| crystal | symmetry | system | theory | remark | result |
|---|---|---|---|---|---|
| MgZn17In | R3m | - | r²SCAN | - | bare intraband plasma frequency ħω_p 6.21 eV; smallest principal Drude plasma energy ħω_p 5.97 eV; lowest plasmon energy 11.71 eV; plasmonic FOM (−Re ε/Im ε) at 633 nm 1.2; solar absorptance of an opaque sample 15 %; light transmittance τ_v of a 10 nm layer 12 % |
| ZnCdHg2Te4 | P-42m | - | vdW-DF3-opt2 | - | frequency of the lowest Γ-point optical mode (negative values denote imaginary frequencies) 11.77 cm^-1 |
| fcc Cu(100) grown on cubic LaS(100) | - | - | r2SCAN+rVV10 | - | work per unit area to separate the interface into two free surfaces 1.65 J m-2; shortest nearest-neighbor distance across the interface 2.71 Å; ΔΦ (Cu relative to LaS) 2.57 eV |
| AgCuO2 | P63/mmc | - | r²SCAN | - | valence-band separation E_v1 − E_v2 within the VBM spin channel 0.25 eV |
| ZnV2O4 | I41/a | Zn 2p3/2 photoelectron line | HSE06 | - | core-level binding energy referenced to the VBM 1017.68 eV |
| CaRu3O12 | R3c | - | r²SCAN | - | ⟨q_Bader⟩(Ca) 1.68 e; ⟨q_Bader⟩(Ru) 2.35 e; ⟨q_Bader⟩(O) -0.73 e |
| Sr3LaY3Te8 | R-3m | - | r2SCAN+rVV10 | - | optical dielectric constant (real part, 633 nm) 6.0; Im(ε) at 633 nm 1.0 |
| Fm-3m Ag(111) on P42/nmc Zn3P2(101), fit 3 | - | - | r2SCAN+rVV10 with HSE06 band edges | this method failed a lab check: a barrier's change between two metals on one substrate | barrier height Φ_Bn 0.585 eV; barrier height Φ_Bp 0.587 eV |